Simulation summary

Cu₃ScY₂ (P4/mmm, tetragonal)
functional: r2SCAN
wavelength at the reflectance minimum: 420 nm
R at the reflectance dip: 30 %

LaAl3Ge3 (R-3)
functional: r2SCAN
incompressibility: 64 GPa

Ba₃Bi₂P₄O₁₆ (C2/c, monoclinic), F_{O} defect, 8f lattice site located at 0.07, 0.09, 0.05
functional: HSE06
transition level (+/-) above Ev: 4.06 eV
transition level (+/-) below Ec: 1.48 eV

Li₄NaNBr₂ (R3̄m, rhombohedral)
functional: PBEsol+D3(BJ)
min. optical phonon freq. at Γ (imag. as negative): 76.18 cm-1

Au₄Pd₅W (P4/mmm, tetragonal)
functional: r2SCAN
volume-normalised absorption cross-section of a small spherical particle in water over 400–700 nm: 17 μm²/μm³
volume-normalised absorption cross-section of a small spherical particle in water over 700–1350 nm: 3.9 μm²/μm³

C10H8F3LiN4O (P-1)
functional: r2SCAN+rVV10
electron effective mass along a direction 12° from [11̄0]: 11 mₑ
electron effective mass along a direction 17° from [110]: 16 mₑ

AlYN₂ (Pna2₁, orthorhombic), (100) facet, 11.9-Å-thick slab
functional: PET-OMat-S (machine-learned potential)
γ_surf: 1.31 J/m2

PbSe2 (I4/mcm), (101) surface, ending in half a plane of Pb over Se
functional: r2SCAN+rVV10
γ_surf: 0.48 J/m2

Mg₁₇Ca₂ (R3̄m, rhombohedral)
functional: r2SCAN
modulus of elasticity in shear: 24.4 GPa
E: 59.4 GPa
Poisson's ratio (μ): 0.22
mass density: 1.73 g/cm^3
bulk modulus under hydrostatic loading: 35.3 GPa
universal anisotropy: 0.07

InCo₂Nb₂Sb (I4̄2d, tetragonal), conduction electrons
functional: HSE06 + SOC
peak τ-scaled power factor σS²/τ at 300 K: 12 ×10¹⁰ W/(m K² s)
peak τ-scaled power factor σS²/τ at 600 K: 32 ×10¹⁰ W/(m K² s)
peak τ-scaled power factor σS²/τ at 900 K: 57 ×10¹⁰ W/(m K² s)

Zn₂PtSc (Pmmn, orthorhombic), (001) facet, 2 Zn termination above Pt
functional: r2SCAN
γ_surf: 1.39 J/m2

Fr₃BrF₂ (Immm, orthorhombic)
functional: r2SCAN+rVV10
a-axis hole mass mh,a: 1.9 mₑ
hole mass along the b-axis: 3.7 mₑ

CsSCN (Pnma, orthorhombic), (010) facet, CsSCN termination above CsSCN, from the bulk band edges
functional: HSE06
surface electron affinity (EA): 0.52 eV

MoLa₂Ba₃O₉ (P3̄m1, trigonal)
functional: r2SCAN
electron DOS mass mde: 5.0 mₑ
conduction-band effective DOS at 300 K: 2.8e+20 per cm³
energy separation to the next conduction band: 0.04 eV
hole eff. mass: 1.8 mₑ
density of states effective mass of holes: 7.9 mₑ
VB effective density of states at 300 K: 5.6e+20 per cm³

Pt₅Cr (P4/mmm, tetragonal), +1% (001) biaxial strain, out-of-plane dimension fixed
functional: PET-OMat-S (machine-learned potential)
strain energy: 4.257 meV per atom
average in-plane normal stress (+ tensile, − compressive): 4.532 GPa

Hf₃MgN (Cmcm, orthorhombic)
functional: PBEsol
incompressibility: 121 GPa

C₆H₄BrHgNO₂ (C2/c, monoclinic)
functional: r2SCAN + SOC
spin splitting ΔEVB: 0.00 meV
valence-band spin-splitting strength αv: 0.00 eV Å
spin-orbit-induced spin splitting in the conduction band: 0.00 meV
spin-splitting coefficient αCB: 0.00 eV Å

CuRb₂BrF₆ (I4/mmm, tetragonal)
functional: r2SCAN
n(Rb 4p) per atom summed over filled states: 6.0
occupied Rb 4p band center relative to the valence band maximum: -8.83 eV
n(Cu 3d) per atom summed over filled states: 8.9
occupied Cu 3d band center relative to the valence band maximum: -2.54 eV
n(Br 4p) per atom summed over filled states: 4.4
occupied Br 4p band center relative to the valence band maximum: -1.55 eV

PtSiSb (Pbca, orthorhombic)
functional: r2SCAN
1D u_rms(Pt) at 0 K: 0.028 Å
1D u_rms(Si) at 0 K: 0.046 Å
1D u_rms(Sb) at 0 K: 0.033 Å

GeAsSe (Pnna, orthorhombic), V_{Ge} defect, on the 4c site with fractional coordinates (0.25, 0, 0.23)
functional: HSE06
remark: further charges may be stable
donor level (+/0) above Ev: 0.73 eV
donor level (+/0) below Ec: 1.57 eV
acceptor level (0/-) above Ev: 1.00 eV
acceptor level (0/-) below Ec: 1.30 eV
double acceptor level (-/2-) above Ev: 1.81 eV
double acceptor level (-/2-) below Ec: 0.50 eV

CrSbF10 (P21/c)
functional: r2SCAN+U+rVV10
average volume of chromium atoms by Bader partitioning: 6.0 Å3
average volume of antimony atoms by Bader partitioning: 8.2 Å3
average volume of fluorine atoms by Bader partitioning: 14.0 Å3

PtFe₂Cr (P4/mmm, tetragonal)
functional: r2SCAN
imaginary part of the interband dielectric function at 0.5 eV: 7.1
imaginary part of the interband dielectric function at 0.75 eV: 9.8
imaginary part of the interband dielectric function at 1 eV: 21
imaginary part of the interband dielectric function at 1.25 eV: 32
imaginary part of the interband dielectric function at 1.5 eV: 41
imaginary part of the interband dielectric function at 2 eV: 48

Nb₂Zr₄Hf₂CN₇ (C2/m, monoclinic), closely spaced dopants
functional: r2SCAN+D3(BJ)-ATM
remark: doubtful
E_int of the pair (< 0 for attraction): 0.100 eV

PtCoTi₂ (P4/mmm, tetragonal)
functional: r2SCAN
D(EF) with spin-orbit interaction: 0.59 per eV per atom
cohesive energy with SOC: 5.39 eV per atom